DFT results

- chalcopyrite AgTlTe2: r²SCAN+rVV10 unit cell volume (16 atoms) 552.6 Å³, volume per atom 34.54 Å³
- Ti2O3(OH)2·2H2O in P21/m: r²SCAN+rVV10 unit cell volume (30 atoms) 253.5 Å³, volume per atom 8.450 Å³
- intermetallic NiAuSn in I4/mmm: HSE06 unit cell volume (Z = 4) 206.8 Å³
- Zn2SSe in P-4m2: PBEsol unit cell volume 82.78 Å³, number of formula units Z 1, volume per atom 20.69 Å³
- Ge2SiC in R3m: PBEsol (remark: doubtful: it relaxed to a cell whose proportions differ from the given one's by over 8%) unit cell volume (hexagonal axes) 197.0 Å³, number of formula units Z 3
- PtPdSi2 (platinum palladium silicide) in Pmc21: MACE-MPA-0 (machine-learned potential) unit cell volume 119.9 Å³, number of atoms in the cell 8, volume per atom 14.98 Å³
- MgCd2TeO6 in P21/c: r²SCAN+rVV10 unit cell volume (20 atoms) 227.2 Å³
- TaMo3N4 (tantalum molybdenum nitride) in P-3m1: N12 unit cell volume (Z = 1) 79.39 Å³, volume per atom 9.923 Å³
- GaAlInPtSc4 in R3m: r²SCAN unit cell volume (hexagonal axes) 472.7 Å³, number of formula units Z 3
- EuBiW2O9 (europium bismuth tungsten oxide) in Pnma: PBE unit cell volume 759.2 Å³, number of formula units Z 4
- TeSO in P21: r²SCAN+rVV10 unit cell volume (24 atoms) 547.2 Å³
- GeBr2 in P-3m1: rev-vdW-DF2 unit cell volume (3 atoms) 88.05 Å³, volume per atom 29.35 Å³